First-principles data

| formula | symmetry | method | remark | result |
|---|---|---|---|---|
| La3Mg2Zn9 | Immm | DFT-r2SCAN | metallic, and in good metals electrons carry most of the heat | Pugh's ratio B/G 2.02; longitudinal elastic wave velocity (vl) 4.13 km/s; shear wave velocity 2.26 km/s; average speed of sound 2.52 km/s; T_Debye 275 K; minimum phonon thermal conductivity 0.65 W/mK |
| ZrVSi | I4/mmm | DFT-r2SCAN | - | imaginary part of the dielectric constant due to interband transitions at 3 eV 13; imaginary part of the dielectric constant due to interband transitions at 5 eV 9.0 |